compound & space group & theory & unit cell volume (8 atoms) [Å³] \\
\hline
LiH2N & P-421m & PBE+D3(BJ) & 55.74 \\